DFT results

SnCu (Cmcm, #63) by DFT-PBEsol => unit cell volume (8 atoms) 142.5 Å³
Ta2WS4Te2 (P3m1, #156) by rev-vdW-DF2 => unit cell volume (9 atoms) 195.6 Å³
TaNb5C3S6 (Cm) by BEEF-vdW => unit cell volume (Z = 2) 508.0 Å³
TaVMoRu (P4mm, #99) by DFT-r2SCAN => unit cell volume (4 atoms) 60.20 Å³
SiO2 (P2) by r2SCAN+rVV10 => unit cell volume (Z = 8) 401.3 Å³
KLaIn2I5Cl (P1, #1) by DFT-r2SCAN => unit cell volume (Z = 1) 466.2 Å³
LaBiAl2O6 (I-42m, #121) by SevenNet-0 (machine-learned potential) => unit cell volume (20 atoms) 221.0 Å³
Hf2S2SeTe (P3m1, #156) by DFT (LDA) => unit cell volume 135.3 Å³, number of formula units Z 1
MgZnSSe (Pmm2, #25) by DFT-r2SCAN => unit cell volume 90.95 Å³, number of atoms in the cell 4, volume per atom 22.74 Å³
CsNa2As (Pmmn, #59) by r2SCAN+rVV10 => unit cell volume 265.0 Å³, number of formula units Z 2
InGa3AlSb5 (Imm2, #44) by DFT-r2SCAN => unit cell volume 603.9 Å³, number of formula units Z 2, volume per atom 30.19 Å³
rhombohedral gadolinium oxide fluoride by DFT-PBEsol => unit cell volume (hexagonal axes, 18 atoms) 244.3 Å³
SnGe2SeTe2 (P3m1, #156) by PET-MAD-S 1.6 (machine-learned potential) => unit cell volume (6 atoms) 169.7 Å³
dicopper trioxide (Pn-3m, #224) by DFT-PBEsol => unit cell volume (10 atoms) 100.3 Å³
Ti3V3Mo2WCo3 (Imm2, #44) by r2SCAN+rVV10 => unit cell volume 322.1 Å³, number of formula units Z 2
Cd4SnS5 (I4/mmm, #139) by PET-MAD-S 1.6 (machine-learned potential) => unit cell volume (Z = 2) 418.5 Å³
NaCl-type indium(II) selenide by r2SCAN+D3(BJ)-ATM+SOC => unit cell volume 198.2 Å³, number of formula units Z 4
MoRh3Al2 (P4/mmm, #123) by SevenNet-l3i5 (machine-learned potential) => unit cell volume 84.63 Å³, number of atoms in the cell 6
Al2PAs (F-43m) by GFN1-xTB (tight binding) => unit cell volume 1372 Å³, number of formula units Z 16
NbV (Pm-3m, #221) by DFT-PBE => unit cell volume 31.67 Å³, number of atoms in the cell 2, volume per atom 15.84 Å³
Ti2Co (I4/mmm, #139) by DFT-HSE06 => unit cell volume 88.74 Å³, number of atoms in the cell 6, volume per atom 14.79 Å³
La2Tl2SSe3 (P3m1, #156) by PET-OMAD-S (machine-learned potential) => unit cell volume 239.6 Å³, number of atoms in the cell 8
Cs2AgFeBr6 (R-3m) by r2SCAN+rVV10 => unit cell volume (hexagonal axes) 1889 Å³, number of formula units Z 6
Co2NiSn (P4/mmm, #123) by DFT-PBEsol (remark: doubtful: it relaxed to a cell whose proportions differ from the given one's by over 8%) => unit cell volume 49.64 Å³, number of atoms in the cell 4
copper tantalum telluride (P-42m, #111) by r2SCANh => unit cell volume 219.8 Å³, number of formula units Z 1
Li2ZrBr4Cl2 (Fddd, #70) by DFT-r2SCAN => unit cell volume (72 atoms) 1923 Å³
ScIr2Al (Fm-3m, #225) by mBEEF => unit cell volume (16 atoms) 234.5 Å³, volume per atom 14.65 Å³
LaNiIn3 (Pnma, #62) by DFT-r2SCAN => unit cell volume 459.4 Å³, number of formula units Z 4, volume per atom 22.97 Å³
TaNbN2 (Imm2, #44) by MACE-MPA-0 (machine-learned potential) => unit cell volume (8 atoms) 87.33 Å³, volume per atom 10.92 Å³
La2Ru2Ga (C2/c) by DFT-r2SCAN => unit cell volume 441.4 Å³, number of formula units Z 4, volume per atom 22.07 Å³
AuCuIn2Sb4 (P3m1, #156) by DFT-PBEsol => unit cell volume 196.2 Å³, number of formula units Z 1
Ru3Ir (Pmm2, #25) by BLYP => unit cell volume (4 atoms) 58.59 Å³